| Compound | Space group | System | Theory | Remark | Result |
|---|---|---|---|---|---|
| ZrIr$_2$ contact on AlAs(110) | - | - | r²SCAN with HSE06 band edges | this method failed its lab check | Schottky barrier to the conduction band 0.51 eV; Schottky barrier to the valence band 1.48 eV |
| trigonal GaAlAsSb | P3m1 | - | revM06 | - | calculated smallest valence-to-conduction band gap at the same k-point 2.129 eV |
| cubic LiYRhSb | F$\bar{4}$3m | - | DFT (r2SCAN) | - | reciprocal of the direction-averaged inverse hole effective mass 0.262 m0; arithmetic mean of the Voigt and Reuss shear moduli 53.75 GPa; aggregate Young's modulus Y (VRH) 137.5 GPa; elastic stiffness constant C$_{11}$ 157.2 GPa; elastic stiffness constant C$_{12}$ 76.73 GPa |
| tetragonal AgGa$_2$Ge | P4/mmm | - | hybrid DFT (HSE06) | - | calculated bandgap 0.00 eV |
| Pt2NiPdSe8 | P-1 | - | DFT (r2SCAN) | - | calculated bandgap 0.00 eV |
| SiGe7 | P-4m2 | -3% uniaxial strain along [110] | hybrid DFT (HSE06) | - | cell volume per atom 22.2 Å³/atom |
| tetragonal La$_2$MnAgAs$_2$O$_2$ | P$\bar{4}$m2 | - | hybrid DFT (HSE06) | - | calculated energy gap for one spin direction 1.88 eV |
| tetragonal CaGaAl | P4/nmm | - | DFT (r2SCAN) | - | N_3d(E$_F$) of Ca in states/(eV·Ca atom) 0.26; N_4s(E$_F$) of Ga in states/(eV·Ga atom) 0.026; N_4p(E$_F$) of Ga in states/(eV·Ga atom) 0.21; N_3p(E$_F$) of Al in states/(eV·Al atom) 0.14 |
| monoclinic Ag$_3$RhBr$_2$F$_6$ | C2/m | - | DFT (r2SCAN) | - | N_4d(E$_F$) of Ag in states/(eV·Ag atom) 0.39; N_4d(E$_F$) of Rh in states/(eV·Rh atom) 1.14; N_4p(E$_F$) of Br in states/(eV·Br atom) 0.52; N_2p(E$_F$) of F in states/(eV·F atom) 0.15 |
| monoclinic GaAl$_2$As$_3$ | Cc | point defect As$_{i}$, at the chemical potential limit most favorable to the defect | r²SCAN with HSE06 band edges | further charges may be stable | defect formation energy with E$_F$ halfway between the VBM and CBM 3.70 eV |
| Zn5Te4Se | P3m1 | Ge on Te's site | r²SCAN+rVV10, against HSE06's band edges | - | acceptor ionization energy 0.59 eV; depth of the defect's deepest level from the nearer band edge 0.59 eV |
| monoclinic Ba$_2$AgNi$_3$F$_{12}$ | C2/m | - | r²SCAN+U | - | magnetic moment 0.06 μB/atom |